Calculated properties

Crystal; Symmetry; Case; Functional; Share of the lattice thermal conductivity that is tunnelling between modes at 300 K by the Boltzmann equation in HSE06, with one element's mass changed [%]; Share of the heat-carrying phonons' scattering that is by four-phonon collisions at 300 K by the Boltzmann equation in HSE06, with one element's mass changed [%]; Free path beyond which half of the heat is carried at 300 K by the Boltzmann equation in HSE06, with one element's mass changed [nm]; Lattice thermal conductivity along a at 300 K by the Boltzmann equation in HSE06, with one element's mass changed [W/(m K)]; Lattice thermal conductivity along b at 300 K by the Boltzmann equation in HSE06, with one element's mass changed [W/(m K)]; Lattice thermal conductivity along c at 300 K by the Boltzmann equation in HSE06, with one element's mass changed [W/(m K)]
BaLuCuS3; No. 63; temperature: 300, mass of: Lu, mass: 45.0; Boltzmann equation in the hybrid HSE06, with Lu's mass set to 45; 6.55; 9.6; 15.3; 3.73; 1.98; 2.10